{"formula": "triclinic C₁₆H₃₀N₄O₂S₂", "sg": "P-1, triclinic", "xc": "r²SCAN+rVV10", "bulk modulus [GPa]": 14}